MgV6O15 (space group P1, no. 1) by r2SCAN+U -> spin polarisation of the current -3 %
Sc5NCl8 (space group C2/m, no. 12) by r²SCAN -> spin polarisation of the current 23 %